First-principles data

Compound  Space group  Method  D(EF) [per eV per atom]
MgInSn  I4mm, No. 107  DFT (r2SCAN)  0.45
La3SnO  Imm2  r²SCAN+rVV10  0.82
SrRuB  P4/nmm, No. 129  r²SCAN+rVV10  0.58
Ba2AgZn3Sb4  P-4m2, No. 115  r²SCAN+rVV10  0.25